skutterudite IrSb3 was studied in DFT (r2SCAN), where its volume of the conventional unit cell equals 811.2 Å³ and its number of atoms in the cell equals 32.
GeHfO3 (space group R3m, #160) was studied in DFT-PBEsol, where its unit-cell volume (hexagonal axes) equals 207.2 Å³ and its number of formula units Z equals 3.
Within DFT-PBEsol, YSc2Al3N6 (space group Cm, #8) is found to have a cell volume V (Z = 2) of 251.9 Å³ and a volume per atom of 10.50 Å³.
Within PET-OMat-S (machine-learned potential), Rb4PCl (space group P-6m2) is found to have a cell volume (6 atoms) of 232.6 Å³.